## bixbyite-type Al<sub>2</sub>O<sub>3</sub>
r2SCAN results
unit-cell volume: 701.6 Å³
number of formula units Z: 16

## K4CuZn3F12 (space group Im-3m)
r2SCAN results
unit-cell volume: 529.6 Å³
number of atoms in the cell: 40

## Al<sub>2</sub>Cu (space group Cmmm)
PBEsol results
unit-cell volume (12 atoms): 171.2 Å³

## BaCuSi2O6 (space group I4/mmm)
r2SCAN results
unit-cell volume (Z = 4): 555.6 Å³

## LiZn2CoMn2O8 (space group P212121)
r2SCAN+U results
unit-cell volume: 551.6 Å³
number of atoms in the cell: 56

## AlGa<sub>3</sub>In<sub>2</sub>As<sub>6</sub> (space group C222)
PET-MAD-S 1.6 (machine-learned potential) results
unit-cell volume (24 atoms): 590.9 Å³

## InKSe<sub>2</sub> (space group C2/c)
HSEsol results
unit-cell volume (Z = 16): 2001 Å³

## DyGeBO<sub>5</sub> (space group P3<sub>1</sub>)
PBEsol results
unit-cell volume (24 atoms): 263.5 Å³

## In2BaCl2Br2 (space group C2/m)
rVV10 results
unit-cell volume (Z = 2): 508.8 Å³

## Pt<sub>4</sub>IrCo<sub>4</sub> (space group I4/mmm)
r2SCAN results
unit-cell volume (Z = 2): 243.9 Å³

## Nb2Mo2Se5Te3 (space group P3m1)
r2SCAN+rVV10 results
unit-cell volume: 280.5 Å³
number of formula units Z: 1
volume per atom: 23.37 Å³

## C<sub>3</sub>H<sub>11</sub>Br<sub>3</sub>InNSi (space group P2<sub>1</sub>/c)
r2SCAN+rVV10 results
unit-cell volume: 1129 Å³
number of formula units Z: 4

## Ga<sub>3</sub>Mn<sub>4</sub>Zr<sub>2</sub>C<sub>3</sub> (space group C2/c)
r2SCAN results
unit-cell volume (Z = 4): 607.2 Å³

## Ni<sub>3</sub>La<sub>4</sub>O<sub>10</sub> (space group Cmce)
r2SCAN results
unit-cell volume (68 atoms): 828.2 Å³

## PtNi<sub>2</sub>N (space group Cmcm)
PBEsol results
unit-cell volume (16 atoms): 172.6 Å³

## Al<sub>2</sub>Ca<sub>3</sub>O<sub>6</sub> (space group R-3)
r2SCAN results
unit-cell volume (hexagonal axes): 1357 Å³
number of formula units Z: 9
volume per atom: 13.71 Å³